According to DFT (r2SCAN), LaPmO3 (Cm) (remark: 4f moments left out) has a total spin moment of 0.00 μB per formula unit.
According to r2SCAN+U, Mg5Ni3Ta4O18 (P3) (remark: the magnetic order is undecided) has a magnetic moment of 2.00 μB per formula unit.
At the DFT-LDA level, PdPtNi2 (P4/mmm) shows a net magnetic moment per formula unit of 1.48 μB.
At the r2SCAN+rVV10 level, MgBr2 (Ibam) shows a total magnetic moment of 0.00 μB per formula unit.